Simulation summary

formula, space group, theory, cell volume V (Z = 2) [Å³]
Ta2NbV3Mn6, Cmmm, MACE-MPA-0 (machine-learned potential), 316.5